Computed values

CaNi2Pt3 (P6/mmm)
functional: r²SCAN
remark: metallic, and in good metals electrons carry most of the heat
B/G: 2.07
vl: 4.63 km/s
vt: 2.51 km/s
vm: 2.80 km/s
Debye temperature: 329 K
minimum lattice thermal conductivity κ_min: 0.83 W/(m K)